{"compound": "CaNbO3(OH)", "space_group": "Pc", "method": "DFT (r2SCAN)", "formation energy per atom [eV atom⁻¹]": -2.7}
{"compound": "K2AgBi", "space_group": "Cmcm", "method": "DFT (PBEsol)", "formation energy per atom [eV atom⁻¹]": -0.3}
{"compound": "MgMn2Ir4Zn", "space_group": "P4/mmm", "method": "DFT (r2SCAN)", "formation energy per atom [eV atom⁻¹]": -0.4}
{"compound": "Rb2Eu2OTe2", "space_group": "I4/mmm", "method": "hybrid DFT (HSE06)", "formation energy per atom [eV atom⁻¹]": -1.8}
{"compound": "BeP2O4F4", "space_group": "C2", "method": "PBE0", "formation energy per atom [eV atom⁻¹]": -2.7}
{"compound": "Ti4AgC2I", "space_group": "P-6m2", "method": "r2SCAN+rVV10", "formation energy per atom [eV atom⁻¹]": -0.5}
{"compound": "Au(AsF6)F2", "space_group": "P-1", "method": "r2SCAN+D4", "formation energy per atom [eV atom⁻¹]": -1.8}
{"compound": "K2NiSiSe4", "space_group": "P1", "method": "r2SCAN+rVV10", "formation energy per atom [eV atom⁻¹]": -0.8}
{"compound": "Y2CBr2", "space_group": "P3m1", "method": "r2SCAN+rVV10", "formation energy per atom [eV atom⁻¹]": -1.5}
{"compound": "MnRuBr6", "space_group": "P-31m", "method": "r2SCAN+U", "formation energy per atom [eV atom⁻¹]": -0.7}
{"compound": "SbO(PO4)", "space_group": "C2/c", "method": "r2SCAN+rVV10", "formation energy per atom [eV atom⁻¹]": -2.0}
{"compound": "Au3TaTe4", "space_group": "P2/m", "method": "r2SCAN+rVV10", "formation energy per atom [eV atom⁻¹]": 0.1}
{"compound": "LaCo5H4", "space_group": "Cmmm", "method": "DFT (r2SCAN)", "formation energy per atom [eV atom⁻¹]": -0.1}
{"compound": "CsTeSe", "space_group": "Cm", "method": "r2SCAN+rVV10", "formation energy per atom [eV atom⁻¹]": -0.8}